Simulation summary

formula & space group & theory & magnetic moment [μ_B/atom] \\
\hline
orthorhombic C$_{4}$N$_{4}$Se & Cmcm & r2SCAN+rVV10 & 0.00 \\
rhombohedral Rb$_{2}$SrTe$_{2}$O$_{6}$ & R$\bar{3}$m & r2SCAN+rVV10 & 0.00 \\
orthorhombic ThP$_{2}$ & Pnma & r2SCAN+rVV10 & 0.00 \\
orthorhombic Al$_{2}$VO$_{6}$H$_{3}$ & Pmn2$_{1}$ & r2SCAN+U+rVV10 & 0.00 \\
rhombohedral Rb$_{5}$BrF$_{4}$ & R$\bar{3}$m & DFT-r2SCAN & 0.00 \\
tetragonal NiYLi$_{3}$Si$_{2}$ & P4/nmm & DFT-PBE & 0.00 \\
tetragonal RhCaSi & P4/nmm & DFT-r2SCAN & 0.00 \\
orthorhombic Ga$_{2}$Ru$_{2}$Ba & Fddd & DFT-PBEsol & 0.00 \\